Cu$_{3}$NiLa$_{2}$ (#25) | DFT-r2SCAN | interband ε2 (0.5 eV) 46 | interband ε2 (0.75 eV) 48 | interband ε2 (1 eV) 42 | interband ε2 (1.25 eV) 33 | interband ε2 (1.5 eV) 22 | interband ε2 (2 eV) 15
PaMg$_{2}$K$_{3}$S$_{6}$ (#12) | DFT-r2SCAN | energy above hull 12 meV/atom | cohesive energy 4.23 eV/atom | density 3.39 g/cm³ | formation energy with spin-orbit coupling -1.725 eV/atom
h-MnYO$_{3}$ (#185), T/K = 300 | r²SCAN+U | lattice thermal conductivity (a) 8.9 W/(m K) | lattice thermal conductivity (b) 8.9 W/(m K) | lattice thermal conductivity (c) 13 W/(m K)
BiAs$_{2}$S$_{4}$ (#1) | HSE06+SOC | undoped conductivity over relaxation time (900 K) 0.0016 ×10¹⁸ per Ω m s
NiTaSi (#216), at 20 GPa | vdW-DF3-opt1 | lowest optical phonon at the zone centre (negative if imaginary) 274.2 cm⁻¹
VGaO$_{4}$ (#12), native Ga interstitial | r²SCAN with HSE06 band edges | emission width at 300 K (hole capture at charge +2) 0.61 eV
Mn$_{2}$Ca$_{2}$P$_{2}$N (#12) | DFT-r2SCAN | quadrupole coupling size (N) 0.626 MHz | highest NQR line (N) 0.540 MHz
FeSr$_{2}$SbO$_{6}$ (#14) | r²SCAN+U | volume 12.5 Å³/atom
Y2ZnMnO6 (P21/c) | r²SCAN+U | mean electron mass 2.10 m_e
TaBa$_{2}$O$_{4}$ (#139) | PBEsol+SOC | superconducting gap 0.033 meV | London penetration depth 71 nm | coherence length 2200 nm | Sommerfeld coefficient with phonon enhancement 6.3 mJ/(K² mol of formula units) | states of both spins at Fermi level 0.28 per eV per atom | plasma energy 3.3 eV
MnRb$_{2}$P$_{2}$S$_{6}$ (#14) | r²SCAN+rVV10 | distance to the next valence band of its spin 0.00 eV
Ce$_{2}$NCl$_{3}$ (#72) | DFT-HSE06 | calculated least direct gap 3.84 eV